First-principles data

Tutton salt Cs2Cr(SO4)2·6H2O | r2SCAN+U | other spins edge below the valence band top 3.07 eV | other spins edge above the conduction band bottom 0.37 eV
Cl7 Tl3 U1 in P1, No. 1 | r2SCAN+U | other spins edge below the valence band top 0.61 eV | other spins edge above the conduction band bottom 1.04 eV
CuOsF6 in P-31c | r2SCAN+U | other spins edge below the valence band top 0.62 eV | other spins edge above the conduction band bottom 2.29 eV
Ca1 F8 Li2 Mo1 in I-4, No. 82 | r2SCAN+U | other spins edge below the valence band top 2.46 eV | other spins edge above the conduction band bottom 0.20 eV